In4Al2PSb5 (P3m1), +3% biaxial strain in the (0001) plane | r2SCAN | lowest optical phonon at the zone centre (negative if imaginary) 25.85 cm⁻¹